r2SCAN+rVV10 with HSE06 band edges run on SiS₂(010) (Ibam)/AgAuF₄(100) (I4/mcm) junction finished: VBM of SiS₂ relative to AgAuF₄ = 0.27 eV, CBM of SiS₂ relative to AgAuF₄ = 1.84 eV
r2SCAN+rVV10 with HSE06 band edges run on ZnP₂(001) (P4₃2₁2)/ZnSe(100) (F-43m) junction finished: VBM of ZnP₂ relative to ZnSe = 0.124 eV, CBM of ZnP₂ relative to ZnSe = -0.0929 eV
r2SCAN+rVV10 with HSE06 band edges run on Al₄CO₄(110) (Cmc2₁)/Ag₂SO₄(001) (Fddd) junction, coincidence cell 2 finished: VBM of Al₄CO₄ relative to Ag₂SO₄ = 0.153 eV, CBM of Al₄CO₄ relative to Ag₂SO₄ = 2.20 eV
r2SCAN+rVV10 with HSE06 band edges run on Si₂N₂O(110) (Cmc2₁)/BiVO₄(010) (Pbcn) junction finished: VBM of Si₂N₂O relative to BiVO₄ = 0.242 eV, CBM of Si₂N₂O relative to BiVO₄ = 3.34 eV